Calculated properties

crystal  space group  method  remark  result
lithium fluoride LiF₃  #166  HSE  doubtful: two programs disagree under PBEsol  cell volume (hexagonal axes, 12 atoms) 136.4 Å³
LiNaO₄S  #82  r2SCAN+D3(BJ)  -  unit cell volume (14 atoms) 184.5 Å³; volume per atom 13.18 Å³
cadmium scandium indium selenide CdScInSe₄  #16  r²SCAN  -  unit cell volume 206.4 Å³; number of formula units Z 1
Al₂As₆Ga₅Sb  #160  r²SCAN  -  cell volume (hexagonal axes) 992.4 Å³; number of atoms in the cell 42
rubidium lithium indium hydride Rb₂LiInH₆  #225  HSE12  -  cell volume V (Z = 4) 577.5 Å³
nickel aluminum germanide Ni₂Al₃Ge  #224  r²SCAN  -  unit cell volume 177.0 Å³; number of formula units Z 2
vanadium ruthenium arsenide VRuAs  #62  r²SCAN  -  volume of the conventional unit cell 175.2 Å³; number of atoms in the cell 12
cubic HfO₃Pb  -  PET-MAD-S 1.6 (machine-learned potential)  -  unit-cell volume 70.41 Å³; number of formula units Z 1